DFT results

intermetallic MgNb₂Rh₃Bi₃ in Cc, monoclinic was studied in r²SCAN, where its mean Bader basin volume (Mg) equals 6.4 Å³, its mean Bader basin volume (Nb) equals 16.2 Å³, its mean Bader basin volume (Rh) equals 22.4 Å³ and its mean Bader basin volume (Bi) equals 27.4 Å³.
Within r²SCAN, intermetallic ZrNi₂Sn₂ in P4/nmm, tetragonal is found to have a mean Bader basin volume (Zr) of 16.9 Å³, a mean Bader basin volume (Ni) of 15.6 Å³ and a mean Bader basin volume (Sn) of 20.8 Å³.
intermetallic Ti₆Rh₇Al₁₆ in Fm3̄m, cubic was studied in r²SCAN, where its mean Bader basin volume (Ti) equals 12.5 Å³, its mean Bader basin volume (Rh) equals 32.7 Å³ and its mean Bader basin volume (Al) equals 8.3 Å³.
Within r²SCAN, intermetallic LaRhZn₂ in Pmmn, orthorhombic is found to have a mean Bader basin volume (La) of 22.5 Å³, a mean Bader basin volume (Rh) of 22.7 Å³ and a mean Bader basin volume (Zn) of 16.1 Å³.
the lanthanum indium gallium bromide LaIn₂GaBr₆ in R3, rhombohedral was studied in r2SCAN+rVV10, where its mean Bader basin volume (La) equals 22.2 Å³, its mean Bader basin volume (In) equals 34.4 Å³, its mean Bader basin volume (Ga) equals 25.4 Å³ and its mean Bader basin volume (Br) equals 39.9 Å³.
the sodium lithium manganese arsenide Na₂LiMnAs₂ in Ibam, orthorhombic was studied in r²SCAN, where its mean Bader basin volume (Na) equals 10.4 Å³, its mean Bader basin volume (Li) equals 3.6 Å³, its mean Bader basin volume (Mn) equals 14.6 Å³ and its mean Bader basin volume (As) equals 42.7 Å³.
Within r²SCAN, intermetallic Ca₃Mg₂Zn in Cmcm, orthorhombic is found to have a mean Bader basin volume (Ca) of 21.6 Å³, a mean Bader basin volume (Mg) of 29.6 Å³ and a mean Bader basin volume (Zn) of 53.4 Å³.
Sr₆TeSe₃S₂ in C2/m, monoclinic was studied in r2SCAN+rVV10, where its mean Bader basin volume (Sr) equals 19.5 Å³, its mean Bader basin volume (Te) equals 47.7 Å³, its mean Bader basin volume (Se) equals 41.4 Å³ and its mean Bader basin volume (S) equals 38.1 Å³.
intermetallic CuAg₂Au in P4mm, tetragonal was studied in r²SCAN, where its mean Bader basin volume (Cu) equals 11.7 Å³, its mean Bader basin volume (Ag) equals 16.7 Å³ and its mean Bader basin volume (Au) equals 18.6 Å³.
Within r2SCAN+rVV10, the cobalt platinum telluride CoPtTe₄ in C2/m, monoclinic is found to have a mean Bader basin volume (Co) of 12.4 Å³, a mean Bader basin volume (Pt) of 20.8 Å³ and a mean Bader basin volume (Te) of 27.4 Å³.
the magnesium ruthenium oxide Mg₂Ru₇O₁₈ in P1̄, triclinic was studied in r²SCAN, where its mean Bader basin volume (Mg) equals 6.2 Å³, its mean Bader basin volume (Ru) equals 10.3 Å³ and its mean Bader basin volume (O) equals 12.5 Å³.
intermetallic Ni₃InSn₅ in P6/mmm, hexagonal was studied in r²SCAN, where its mean Bader basin volume (Ni) equals 13.2 Å³, its mean Bader basin volume (In) equals 26.8 Å³ and its mean Bader basin volume (Sn) equals 24.0 Å³.
Within r2SCAN+rVV10, the cesium sodium molybdenum sulfide Cs₃NaMo₂S₈ in P3̄m1, trigonal is found to have a mean Bader basin volume (Cs) of 37.6 Å³, a mean Bader basin volume (Na) of 9.2 Å³, a mean Bader basin volume (Mo) of 14.5 Å³ and a mean Bader basin volume (S) of 35.3 Å³.
intermetallic Sc₃CuGa₅ in P6̄2m, hexagonal was studied in r²SCAN, where its mean Bader basin volume (Sc) equals 11.8 Å³, its mean Bader basin volume (Cu) equals 16.6 Å³ and its mean Bader basin volume (Ga) equals 20.2 Å³.
Within r2SCAN+rVV10, (C₆H₁₀N₂)Br₂ in P1̄, triclinic is found to have a mean Bader basin volume (C) of 10.6 Å³, a mean Bader basin volume (H) of 4.1 Å³, a mean Bader basin volume (N) of 12.8 Å³ and a mean Bader basin volume (Br) of 39.1 Å³.
Within r²SCAN, TiWMnFe in F-43m is found to have a mean Bader basin volume (Ti) of 9.1 Å³, a mean Bader basin volume (W) of 17.2 Å³, a mean Bader basin volume (Mn) of 13.2 Å³ and a mean Bader basin volume (Fe) of 13.1 Å³.
intermetallic Ca₃AgZn in P2₁/m, monoclinic was studied in r²SCAN, where its mean Bader basin volume (Ca) equals 18.3 Å³, its mean Bader basin volume (Ag) equals 55.2 Å³ and its mean Bader basin volume (Zn) equals 35.9 Å³.
ordered ScGa₀.₅Al₁.₅ in Pmm2, orthorhombic was studied in r²SCAN, where its mean Bader basin volume (Sc) equals 12.2 Å³, its mean Bader basin volume (Ga) equals 26.2 Å³ and its mean Bader basin volume (Al) equals 19.1 Å³.
Tl2PbTcBr8 in P2/m was studied in r2SCAN+rVV10, where its mean Bader basin volume (Tl) equals 32.5 Å³, its mean Bader basin volume (Pb) equals 26.3 Å³, its mean Bader basin volume (Tc) equals 13.9 Å³ and its mean Bader basin volume (Br) equals 37.2 Å³.
Within r²SCAN, intermetallic Ba₂AuGa₃Sn₄ in P4̄m2, tetragonal is found to have a mean Bader basin volume (Ba) of 28.1 Å³, a mean Bader basin volume (Au) of 28.2 Å³, a mean Bader basin volume (Ga) of 22.8 Å³ and a mean Bader basin volume (Sn) of 29.3 Å³.
Within r2SCAN+rVV10, K2Zn2SbAs in P-6m2 is found to have a mean Bader basin volume (K) of 22.1 Å³, a mean Bader basin volume (Zn) of 21.6 Å³, a mean Bader basin volume (Sb) of 43.0 Å³ and a mean Bader basin volume (As) of 38.6 Å³.
K₃SbO₄ in P2/c, monoclinic was studied in r²SCAN, where its mean Bader basin volume (K) equals 18.9 Å³, its mean Bader basin volume (Sb) equals 9.8 Å³ and its mean Bader basin volume (O) equals 15.7 Å³.
the lanthanum indium germanide La₆InGe₂ in Immm, orthorhombic was studied in r²SCAN, where its mean Bader basin volume (La) equals 30.6 Å³, its mean Bader basin volume (In) equals 44.0 Å³ and its mean Bader basin volume (Ge) equals 30.4 Å³.
intermetallic CaLaIrCu in Amm2, orthorhombic was studied in r²SCAN, where its mean Bader basin volume (Ca) equals 14.8 Å³, its mean Bader basin volume (La) equals 23.6 Å³, its mean Bader basin volume (Ir) equals 31.2 Å³ and its mean Bader basin volume (Cu) equals 24.5 Å³.